Calculated properties

When P4/mmm CoPt(001) on F-43m ZnTe(100) is calculated with r²SCAN+rVV10 (remark: this method failed a lab check: work of separation), the work of separation is 2.01 J/m². We ran TASK on Ga2B3P5 in Imm2 and found that its electron effective mass is 0.30 electron masses. When AlZn5Ag2 in I4/mmm is calculated with MACE-MPA-0 (machine-learned potential), the volume is 15.6 Å³ per atom. When interstitial H in WMoSe4 in Cmm2 is calculated with DD-RSH-CAM, the transition level above valence band (+1/0) is 1.01 eV and the transition level below conduction band (+1/0) is 0.48 eV. When Mn7FeP12O48 in P1 is calculated with r²SCAN+U, the states at the Fermi level is 0.33 per eV per atom. We ran rev-vdW-DF2 on Al4Co4TiTa in Cmmm (remark: doubtful: it includes the strain energy of another functional's geometry) and found that its formation energy is -0.30 eV per atom. We ran r2SCAN on Mg4Pd7Pt in P-1 and found that its states at the Fermi level is 0.41 per eV per atom. When BaSrNI in R-3m (at 300 K) is calculated with r²SCAN+rVV10, the frequency below which heat is carried in 100 nm grains (50%) is 58 cm-1 and the frequency below which heat is carried in 100 nm grains (90%) is 135 cm-1. When YTi2Fe9 in R-3m is calculated with r2SCAN (remark: metallic, and in good metals electrons carry most of the heat), the bulk over shear modulus is 1.65, the longitudinal sound speed is 6.10 km/s, the transverse sound speed is 3.53 km/s, the mean sound speed is 3.92 km/s, the Debye temperature is 485 K and the minimum lattice thermal conductivity is 1.3 W/(m K). When SnSi11 in P3m1 is calculated with optB88-vdW, the density of states within about 0.4 eV of the Fermi level is 0.102 states/eV per atom. We ran r²SCAN shifted to the HSE06 gap + SOC on SrTlSbI6 in P312 and found that its refractive index at 589 nm (across c) is 2.69 and its refractive index at 589 nm (along c) is 2.70. When Zr5Si4 in P6_3/mcm is calculated with r2SCAN, the bulk modulus is 135 GPa. When GaIn3P3Sb in Pmm2 is calculated with optB88-vdW, the theoretical band gap is 0.00 eV. When ZnCd2Mg3S6 in P3m1 is calculated with r²SCAN+D3(BJ)-ATM, the theoretical smallest direct gap is 2.272 eV. We ran r²SCAN+rVV10 with HSE06 band edges on a P-on-Se substitution in GeAsSe in C2/m (under the most favorable growth conditions for the defect) and found that its formation energy with Fermi level at valence band top (charge +1) is 1.19 eV, its formation energy with Fermi level at valence band top (charge 0) is 0.85 eV and its formation energy with Fermi level at valence band top (charge -1) is 1.69 eV. When interstitial C in amorphous MgAl2O4 (mean over sites) is calculated with HSE06 (remark: this method failed its lab check; a learned potential made the glass), the transition level above valence band (+2/0) is 3.30 eV, the transition level below conduction band (+2/0) is 1.87 eV, the transition level above valence band (+1/-1) is 3.29 eV, the transition level below conduction band (+1/-1) is 1.88 eV, the transition level above valence band (-1/-3) is 4.29 eV and the transition level below conduction band (-1/-3) is 0.88 eV.